DFT results

r2SCAN predicts that Pb3O4 (C2/m, #12) has a volume of the unit cell (Z = 2) of 244.2 Å³ and a volume per atom of 17.44 Å³.
PBEsol gives GaTaO4 (P1, #1) a volume of the conventional unit cell of 258.1 Å³ and a number of atoms in the cell of 24.
r2SCAN gives Ca2PdSiI (R3m, #160) a unit-cell volume (hexagonal axes, Z = 3) of 396.6 Å³.
PET-OMAD-S (machine-learned potential) predicts that NaMgAs (P4/nmm) has a unit cell volume (Z = 2) of 136.7 Å³ and a volume per atom of 22.78 Å³.
r2SCAN+rVV10 predicts that Na3AlBi2 (Ibam, #72) has a volume of the unit cell (Z = 4) of 695.5 Å³.
SevenNet-0 (machine-learned potential) gives HoOF (R-3m) a cell volume (hexagonal axes, Z = 6) of 237.5 Å³.
r2SCAN+rVV10 gives TaNiTe5 (Cmcm) a cell volume V (28 atoms) of 747.6 Å³ and a volume per atom of 26.70 Å³.
r2SCAN+U gives LiFe(SO4)F (P-1) a unit cell volume of 355.5 Å³ and a number of atoms in the cell of 32.
PBE predicts that TiVO4 (I4_1md, #109) has a conventional cell volume of 249.1 Å³ and a number of formula units Z of 4.
PET-OMat-S+D3(BJ) (machine-learned potential) predicts that BiSbSe3 (Pmn2_1, #31) has a unit cell volume (Z = 4) of 537.9 Å³ and a volume per atom of 26.90 Å³.
PBEsol gives ZnSnP2 (P-4m2, #115) a volume of the unit cell of 88.98 Å³ and a number of formula units Z of 1.
HISS gives Sc2Zn3Ge (R-3m, #166) a unit cell volume (hexagonal axes) of 306.0 Å³, a number of atoms in the cell of 18 and a volume per atom of 17.00 Å³.
r2SCAN predicts that Fe2B7 (Pbam) has a cell volume of 514.8 Å³ and a number of formula units Z of 8.
r2SCAN+rVV10 predicts that spinel CdAl2Se4 has a unit-cell volume of 1267 Å³ and a number of atoms in the cell of 56.
r2SCAN+rVV10 gives C7H3NO6U (P2_12_12_1, #19) a cell volume (Z = 4) of 900.0 Å³.
PBEsol gives Sb2O(SO4)2 (C2, #5) a conventional cell volume (Z = 4) of 734.8 Å³.
PBEsol predicts that Pb3S2Se (P-3m1, #164) has a unit cell volume of 159.4 Å³ and a number of formula units Z of 1.
GFN1-xTB (tight binding) gives 4H-Ge a unit cell volume of 194.9 Å³ and a number of atoms in the cell of 8.
r2SCAN+rVV10 predicts that Ta3Cu2 (I4/mmm, #139) has a cell volume V of 154.1 Å³ and a number of atoms in the cell of 10.
r2SCAN predicts that N2H8AtCl (F-43m, #216) has a conventional cell volume of 587.9 Å³, a number of formula units Z of 4 and a volume per atom of 12.25 Å³.
PET-OMat-S (machine-learned potential) predicts that CaLaRhNi (Amm2) has a unit cell volume of 183.0 Å³ and a number of formula units Z of 2.
SevenNet-l3i5 (machine-learned potential) gives VPb2 (Fddd, #70) a unit-cell volume (48 atoms) of 1083 Å³ and a volume per atom of 22.56 Å³.
PBEsol predicts that Nb2InO6 (C2/m) has a unit cell volume (Z = 2) of 241.7 Å³.
HSE06 gives YLuCu2C2 (Fmmm) a unit cell volume of 745.4 Å³, a number of formula units Z of 8 and a volume per atom of 15.53 Å³.
r2SCAN predicts that Nd3BiO6 (R-3, #148) has a volume of the unit cell (hexagonal axes, Z = 6) of 1036 Å³.
r2SCAN gives NbV3Mn4 (Pmmm, #47) a unit cell volume of 110.6 Å³ and a number of formula units Z of 1.
PBEsol0+SOC predicts that RbTlIn2I4 (P2/m, #10) has a unit cell volume (Z = 1) of 341.3 Å³.
MACE-MPA-0 (machine-learned potential) gives Nb2FeZn3 (R-3m, #166) a unit-cell volume (hexagonal axes, Z = 3) of 265.9 Å³.
PBEsol predicts that Cu2BSe3 (Cmc21) has a unit cell volume (Z = 4) of 425.0 Å³.
r2SCAN predicts that Tb3Ru4Al12 (P6_3/mmc, #194) has a unit cell volume (38 atoms) of 635.0 Å³ and a volume per atom of 16.71 Å³.
SCAN+rVV10 gives Al2B3N5 (I-4m2) a unit cell volume (Z = 2) of 150.2 Å³ and a volume per atom of 7.511 Å³.
PBEsol predicts that orthorhombic InS has a unit-cell volume (8 atoms) of 183.5 Å³.